Simulation summary

Mg-In-Bi compound Mg₁₄InBi in P-6m2, no. 187 by r2SCAN → volume of the unit cell 366.9 Å³, number of atoms in the cell 16
scandium aluminate in R3c, no. 161 by AM05 → unit cell volume (hexagonal axes) 294.9 Å³, number of atoms in the cell 30
LaSi₄Ge in Cm, no. 8 by r2SCAN → unit cell volume 230.5 Å³, number of formula units Z 2
La-Ni-Pd-In compound La₅Ni₂Pd₂In in P2/m, no. 10 by r2SCAN → volume of the unit cell (Z = 1) 251.8 Å³
calcium hydride in Fm-3m, no. 225 by PET-OMAD-S (machine-learned potential) → conventional cell volume (Z = 4) 152.9 Å³
lead lanthanum oxide (PbLaO) in P4/nmm, no. 129 by r2SCAN → unit cell volume 145.6 Å³, number of atoms in the cell 6
lithium lutetium palladium germanide (LiLuPdGe) in F-43m, no. 216 by HSE06 → unit cell volume 264.0 Å³, number of formula units Z 4, volume per atom 16.50 Å³
cobalt fluoride in P4₂/mnm, no. 136 by revPBE → unit-cell volume 74.94 Å³, number of atoms in the cell 6
Mo-Pt-Rh compound Mo₂PtRh in Pmm2, no. 25 by PBEsol → unit-cell volume (4 atoms) 58.19 Å³
sodium tungsten oxide (Na₄WO₅) in P-1, no. 2 by r2SCAN+U → unit cell volume (20 atoms) 237.8 Å³, volume per atom 11.89 Å³
niobium tungsten carbide (NbWC₂) in Pmm2, no. 25 by LAK → unit cell volume 44.90 Å³, number of formula units Z 1
barium copper aluminum silicide (Ba₂CuAl₄Si₃) in P-4m2, no. 115 by r2SCAN → volume of the unit cell (10 atoms) 213.2 Å³
Co2Ni3Pd3 in P2/m by EAM (force field) → unit-cell volume 101.4 Å³, number of formula units Z 1
NiPdTe in P4/nmm by r2SCAN → conventional cell volume 101.4 Å³, number of atoms in the cell 6
C₁₀H₈Br₂I₂Sb₂Pt in P-1, no. 2 by r2SCAN+D3(BJ) → cell volume V 394.1 Å³, number of formula units Z 1, volume per atom 15.76 Å³
scandium ruthenium silicide (ScRu₄Si₃) in I4/mmm, no. 139 by r2SCAN → volume of the unit cell 210.1 Å³, number of atoms in the cell 16
Be₃B₇N₇Te₃ in P-1, no. 2 by r2SCAN → unit-cell volume 557.6 Å³, number of formula units Z 2
zirconium nickel silicide (ZrNiSi) in Pnma, no. 62 by PBEsol → volume of the conventional unit cell 175.3 Å³, number of formula units Z 4
indium gallium nitride (InGaN₂) in P-4m2, no. 115 by PBEsol → unit cell volume (4 atoms) 53.26 Å³
Au-In-Bi compound AuInBi in C2/m, no. 12 by r2SCAN+rVV10 → volume of the unit cell 310.2 Å³, number of formula units Z 4
AgVMoO₈Te in P2₁/c, no. 14 by r2SCAN → cell volume V (48 atoms) 744.0 Å³
sodium lanthanum copper bromide (NaLa₂Cu₂Br₂) in P-6m2, no. 187 by r2SCAN → conventional cell volume (Z = 1) 186.5 Å³
magnesium zinc nickel oxide (Mg₁₄ZnNiO₁₆) in Pmmm, no. 47 by r2SCAN+U → cell volume V (32 atoms) 297.9 Å³, volume per atom 9.310 Å³
Zr-Pd-Ag-In compound ZrPdAgIn in F-43m, no. 216 by r2SCAN → unit cell volume (16 atoms) 295.5 Å³
potassium germyl in P2₁/m, no. 11 by HSE06 → conventional cell volume 173.3 Å³, number of atoms in the cell 10
MoSi in Pm-3m by LAK → conventional cell volume 28.47 Å³, number of formula units Z 1, volume per atom 14.24 Å³
PbGeSi₄N₈ in I-4, no. 82 by r2SCAN → conventional cell volume 306.3 Å³, number of formula units Z 2
Zn2STe in P3m1 by revPBE → unit cell volume 104.6 Å³, number of formula units Z 1
lithium magnesium titanium oxide (Li₂MgTiO₄) in P4/nmm, no. 129 by PBE → conventional cell volume 145.1 Å³, number of formula units Z 2, volume per atom 9.070 Å³
FeNiHTeO₆ in P2₁, no. 4 by r2SCAN+U → cell volume V 197.8 Å³, number of atoms in the cell 20
zirconium titanium vanadium nitride (ZrTi₂V₂N₅) in Immm, no. 71 by GFN1-xTB (tight binding) → unit cell volume (Z = 2) 177.1 Å³
sodium magnesium hafnium oxide (Na₂MgHfO₄) in P2/m, no. 10 by r2SCAN → volume of the unit cell (Z = 1) 91.92 Å³